{"formula": "rhombohedral KYGe4", "sg": "R-3m", "xc": "r2SCAN", "magnetic moment per atom [μ_B/atom]": 0.00}
{"formula": "rhombohedral SnSeS", "sg": "R-3m", "xc": "rev-vdW-DF2", "magnetic moment per atom [μ_B/atom]": 0.00}
{"formula": "BaPtGa", "sg": "Pnma", "xc": "PBE", "magnetic moment per atom [μ_B/atom]": 0.00}
{"formula": "triclinic H5As3O10", "sg": "P1", "xc": "r2SCAN", "magnetic moment per atom [μ_B/atom]": 0.00}
{"formula": "hexagonal Na2CuBe3P3", "sg": "P63/mmc", "xc": "r²SCAN+rVV10", "magnetic moment per atom [μ_B/atom]": 0.00}
{"formula": "LiBa2Ge3", "sg": "P6/mmm", "xc": "r2SCAN", "magnetic moment per atom [μ_B/atom]": 0.00}
{"formula": "tetragonal Ba2H2ICl", "sg": "P4mm", "xc": "r²SCAN+rVV10", "magnetic moment per atom [μ_B/atom]": 0.00}
{"formula": "tetragonal NaW2O6", "sg": "I4mm", "xc": "r²SCAN+U", "remark": "the magnetic order is undecided", "magnetic moment per atom [μ_B/atom]": 0.07}
{"formula": "KCN", "sg": "I4mm", "xc": "PBE0", "magnetic moment per atom [μ_B/atom]": 0.00}
{"formula": "monoclinic LiCoFe4O8", "sg": "Cm", "xc": "r²SCAN+U", "magnetic moment per atom [μ_B/atom]": 1.00}
{"formula": "orthorhombic MgS2O7", "sg": "Imm2", "xc": "HSE06", "magnetic moment per atom [μ_B/atom]": 0.00}
{"formula": "MnPd2Te", "sg": "Fm-3m", "xc": "r2SCAN", "magnetic moment per atom [μ_B/atom]": 0.00}
{"formula": "rhombohedral CdGa4Bi4S", "sg": "R3m", "xc": "r²SCAN+rVV10", "magnetic moment per atom [μ_B/atom]": 0.00}
{"formula": "Cs2PtP2", "sg": "Cmcm", "xc": "r2SCAN", "magnetic moment per atom [μ_B/atom]": 0.00}
{"formula": "orthorhombic Na3PO2S2", "sg": "Fmm2", "xc": "r2SCAN", "magnetic moment per atom [μ_B/atom]": 0.00}
{"formula": "orthorhombic LiCN", "sg": "Pmmn", "xc": "r2SCAN", "magnetic moment per atom [μ_B/atom]": 0.00}
{"formula": "orthorhombic Nb4O9I2", "sg": "Imm2", "xc": "r2SCAN", "magnetic moment per atom [μ_B/atom]": 0.00}
{"formula": "ThSe3", "sg": "P21/m", "xc": "rev-vdW-DF2", "magnetic moment per atom [μ_B/atom]": 0.00}
{"formula": "SrPtSn2Sb", "sg": "I4mm", "xc": "r2SCAN", "magnetic moment per atom [μ_B/atom]": 0.00}
{"formula": "cubic La3Pt3Bi4", "sg": "I-43d", "xc": "r²SCAN+rVV10", "magnetic moment per atom [μ_B/atom]": 0.00}
{"formula": "Cu3S4", "sg": "P-3m1", "xc": "r2SCAN", "magnetic moment per atom [μ_B/atom]": 0.00}
{"formula": "monoclinic Tl3BS3", "sg": "P21/m", "xc": "r²SCAN+rVV10", "magnetic moment per atom [μ_B/atom]": 0.00}
{"formula": "hexagonal MoSi2", "xc": "r2SCAN", "magnetic moment per atom [μ_B/atom]": 0.00}
{"formula": "tetragonal Zn3MoN4", "sg": "I-42m", "xc": "r²SCAN+rVV10", "magnetic moment per atom [μ_B/atom]": 0.00}
{"formula": "tetragonal Fe3GeN", "sg": "I4/mcm", "xc": "r2SCAN", "magnetic moment per atom [μ_B/atom]": 0.00}
{"formula": "rhombohedral KDyS2", "sg": "R-3m", "xc": "rev-vdW-DF2", "remark": "4f moments left out", "magnetic moment per atom [μ_B/atom]": 0.00}
{"formula": "hexagonal NbHSe2", "sg": "P63/mmc", "xc": "PBE", "magnetic moment per atom [μ_B/atom]": 0.00}
{"formula": "tetragonal TiMnPt", "sg": "P4/nmm", "xc": "r2SCAN", "magnetic moment per atom [μ_B/atom]": 0.00}
{"formula": "ThTc2Al3", "sg": "P6/mmm", "xc": "PBE", "magnetic moment per atom [μ_B/atom]": 0.00}
{"formula": "orthorhombic Ce2Al3Sn3", "sg": "Pmmm", "xc": "r2SCAN", "magnetic moment per atom [μ_B/atom]": 0.00}
{"formula": "orthorhombic ZnThO3", "sg": "Pnma", "xc": "r2SCAN", "magnetic moment per atom [μ_B/atom]": 0.00}
{"formula": "cubic EuCl2", "xc": "PBEsol", "magnetic moment per atom [μ_B/atom]": 2.33}